Calculated properties

compound, space group, case, method, result, lab value
AlTa3C2 MAX phase, -, -, "r2SCAN+DMFT at 600 K with a fixed double counting, paramagnetic", DMFT bandgap Eg in the PM phase 0.0 eV; DFT+DMFT mass enhancement factor 1.06; instantaneous local moment (DFT+DMFT) 1.658 Bohr magnetons; long-time local moment from DMFT 0.00 Bohr magnetons, -
Al3Mn, #139, -, "r2SCAN+DMFT at 600 K with a fixed double counting, paramagnetic", DMFT bandgap Eg in the PM phase 0.0 eV; largest DMFT instantaneous local moment m_inst along the spin quantisation axis 2.32 Bohr magnetons; largest long-lived local moment along one axis in paramagnetic DMFT 1.60 Bohr magnetons, "Al3Mn (phase not stated): band gap 0 eV (metallic, no gap)"
cuprokalininite (Cr2CuS4), -, "double counting: following, bands: pbesol, kelvin: 600", "PBEsol+DMFT at 600 K, paramagnetic", DMFT bandgap Eg in the PM phase 0.0 eV; largest long-lived local moment along one axis in paramagnetic DMFT 2.96 Bohr magnetons; largest DMFT instantaneous local moment m_inst along the spin quantisation axis 3.22 Bohr magnetons, "Cr2CuS4 (spinel, Fd-3m): band gap 0 eV (metallic, no gap)"
epsilon-Co3N, -, -, "r2SCAN+DMFT at 600 K with a fixed double counting, paramagnetic", DMFT bandgap Eg in the PM phase 0.0 eV, -